Q: What does r²SCAN+rVV10 give for the (211) surface of In2Ge2O7 (Fd-3m) (atoms: as cut)?
A: The surface ionisation potential from a semi-local functional is 6.90 eV and the surface semilocal EA is 4.82 eV.